1. Ba₃(BO₃)As (#194): r²SCAN with spin–orbit coupling undoped conductivity over relaxation time (a, 900 K) 7.9e-05 ×10¹⁸ per Ω m s, undoped conductivity over relaxation time (c, 900 K) 0.00047 ×10¹⁸ per Ω m s
2. As2Se3 (R-3m): HSE06 with spin–orbit coupling undoped conductivity over relaxation time (a, 600 K) 0.0081 ×10¹⁸ per Ω m s, undoped conductivity over relaxation time (a, 900 K) 0.18 ×10¹⁸ per Ω m s, undoped conductivity over relaxation time (c, 600 K) 0.0031 ×10¹⁸ per Ω m s, undoped conductivity over relaxation time (c, 900 K) 0.069 ×10¹⁸ per Ω m s
3. CuPtGaO₄ (#74): r²SCAN with spin–orbit coupling (remark: The undoped crystal's own electrons and holes change the coefficient by 10 μV/K or more up to 10¹⁹ per cm³ at 600 K and up to 10²⁰ at 900 K, and the second set's often at heavier doping and lower temperature too. Those values, of which some even have their sign reversed, hang on the gap, and on giving electrons and holes the same relaxation time. r2SCAN usually makes a gap too narrow. HSE06 gives these bands a gap of 1.43 eV; The holes are so heavy that they may hop rather than move in bands, which the calculation assumes) undoped conductivity over relaxation time (300 K) 0.00031 ×10¹⁸ per Ω m s, undoped conductivity over relaxation time (600 K) 0.10 ×10¹⁸ per Ω m s, undoped conductivity over relaxation time (900 K) 0.92 ×10¹⁸ per Ω m s
4. Bi₃AsSe₃ (#11): r²SCAN with spin–orbit coupling (remark: The undoped crystal's own electrons and holes change the coefficient by 10 μV/K or more up to 10¹⁹ per cm³ at 300 K, up to 10²⁰ at 600 K and up to 10²⁰ at 900 K, and the second set's often at heavier doping and lower temperature too. Those values, of which some even have their sign reversed, hang on the gap, and on giving electrons and holes the same relaxation time. r2SCAN usually makes a gap too narrow. HSE06 gives these bands a gap of 0.04 eV) undoped conductivity over relaxation time (300 K) 0.90 ×10¹⁸ per Ω m s, undoped conductivity over relaxation time (600 K) 3.9 ×10¹⁸ per Ω m s, undoped conductivity over relaxation time (900 K) 8.7 ×10¹⁸ per Ω m s
5. GaAlSb₂ (#160): HSE06 with spin–orbit coupling undoped conductivity over relaxation time (600 K) 0.0010 ×10¹⁸ per Ω m s, undoped conductivity over relaxation time (900 K) 0.028 ×10¹⁸ per Ω m s
6. Zr₂InC MAX phase (#194): HSE06 with spin–orbit coupling undoped conductivity over relaxation time (300 K) 320 ×10¹⁸ per Ω m s, undoped conductivity over relaxation time (600 K) 320 ×10¹⁸ per Ω m s, undoped conductivity over relaxation time (900 K) 320 ×10¹⁸ per Ω m s
7. K3Cu3P2 (R-3m): r²SCAN with spin–orbit coupling (remark: The undoped crystal's own electrons and holes change the coefficient by 10 μV/K or more up to 10¹⁸ per cm³ at 900 K, and the second set's often at heavier doping and lower temperature too. Those values hang on the gap, and on giving electrons and holes the same relaxation time. r2SCAN usually makes a gap too narrow. HSE06 gives these bands a gap of 2.08 eV) undoped conductivity over relaxation time (900 K) 0.0026 ×10¹⁸ per Ω m s
8. BiAsS₃ (#62): HSE06 with spin–orbit coupling undoped conductivity over relaxation time (900 K) 0.0049 ×10¹⁸ per Ω m s
9. Sr₃In₅ (#63): r²SCAN with spin–orbit coupling (remark: The undoped crystal's own electrons and holes change the coefficient by 10 μV/K or more up to 10²¹ per cm³ at 300 K, up to 10²¹ at 600 K and up to 10²¹ at 900 K, and the second set's often at heavier doping and lower temperature too. Those values hang on the overlap, and on giving electrons and holes the same relaxation time. r2SCAN can close a real gap. HSE06 gives these bands no gap) undoped conductivity over relaxation time (300 K) 130 ×10¹⁸ per Ω m s, undoped conductivity over relaxation time (600 K) 120 ×10¹⁸ per Ω m s, undoped conductivity over relaxation time (900 K) 120 ×10¹⁸ per Ω m s
10. alpha-silver antimony sulfide (#15): r²SCAN with spin–orbit coupling undoped conductivity over relaxation time (900 K) 0.00075 ×10¹⁸ per Ω m s
11. MgZnPtO₄ (#74): r²SCAN with spin–orbit coupling undoped conductivity over relaxation time (900 K) 0.0011 ×10¹⁸ per Ω m s
12. ZrTi₂N₄ (#63): HSE06 with spin–orbit coupling undoped conductivity over relaxation time (300 K) 10 ×10¹⁸ per Ω m s, undoped conductivity over relaxation time (600 K) 12 ×10¹⁸ per Ω m s, undoped conductivity over relaxation time (900 K) 15 ×10¹⁸ per Ω m s
13. MgP₄ (magnesium tetraphosphide) (#14): r²SCAN with spin–orbit coupling (remark: The undoped crystal's own electrons and holes change the coefficient by 10 μV/K or more up to 10¹⁹ per cm³ at 900 K, and the second set's often at heavier doping and lower temperature too. Those values hang on the gap, and on giving electrons and holes the same relaxation time. r2SCAN usually makes a gap too narrow. HSE06 gives these bands a gap of 1.20 eV) undoped conductivity over relaxation time (600 K) 0.0033 ×10¹⁸ per Ω m s, undoped conductivity over relaxation time (900 K) 0.081 ×10¹⁸ per Ω m s
14. SrInAlTe₄ (#125): r²SCAN with spin–orbit coupling (remark: The undoped crystal's own electrons and holes change the coefficient by 10 μV/K or more up to 10¹⁸ per cm³ at 900 K, and the second set's often at heavier doping and lower temperature too. Those values hang on the gap, and on giving electrons and holes the same relaxation time. r2SCAN usually makes a gap too narrow. HSE06 gives these bands a gap of 1.27 eV) undoped conductivity over relaxation time (a, 600 K) 0.00035 ×10¹⁸ per Ω m s, undoped conductivity over relaxation time (a, 900 K) 0.015 ×10¹⁸ per Ω m s, undoped conductivity over relaxation time (c, 600 K) 0.00076 ×10¹⁸ per Ω m s, undoped conductivity over relaxation time (c, 900 K) 0.033 ×10¹⁸ per Ω m s
15. BaIr2B2 (I4/mmm): HSE06 with spin–orbit coupling undoped conductivity over relaxation time (a, 300 K) 250 ×10¹⁸ per Ω m s, undoped conductivity over relaxation time (a, 600 K) 250 ×10¹⁸ per Ω m s, undoped conductivity over relaxation time (a, 900 K) 250 ×10¹⁸ per Ω m s, undoped conductivity over relaxation time (c, 300 K) 130 ×10¹⁸ per Ω m s, undoped conductivity over relaxation time (c, 600 K) 130 ×10¹⁸ per Ω m s, undoped conductivity over relaxation time (c, 900 K) 130 ×10¹⁸ per Ω m s
16. ZnGeAsP (#9): r²SCAN with spin–orbit coupling undoped conductivity over relaxation time (600 K) 0.00010 ×10¹⁸ per Ω m s, undoped conductivity over relaxation time (900 K) 0.0092 ×10¹⁸ per Ω m s